Computed values

r²SCAN run on Ti5Mn4Au [No. 123] finished: formation energy = -0.20 eV/atom
r²SCAN run on CaScGa2Al2 [No. 164] finished: quadrupole coupling size (Sc) = 2.44 MHz, highest NQR line (Sc) = 0.523 MHz, field gradient Vzz (Ga) = 5.14 ×10²¹ V/m², field gradient's asymmetry (Ga) = 0.00, quadrupole coupling size (Ga) = 21.2 MHz, highest NQR line (Ga) = 10.6 MHz
r2SCAN with HSE06 band edges run on YMo2SbO9 [No. 15], hydrogen at an interstitial site (H_i) finished: zero phonon line (hole capture at charge 0) = 2.81 eV, relaxation energy (hole capture at charge 0) = 0.88 eV, mean phonon energy (hole capture at charge 0) = 78 meV, lower bound on the Huang Rhys factor (hole capture at charge 0) = 11.2, classical barrier to nonradiative capture (hole capture at charge 0) = 1.07 eV, emission peak if radiative (hole capture at charge 0) = 1.93 eV
r²SCAN run on TiV2Se4 [C2/m], at 600 K finished: frequency below which heat is carried (50%) = 61 cm-1, frequency below which heat is carried (90%) = 134 cm-1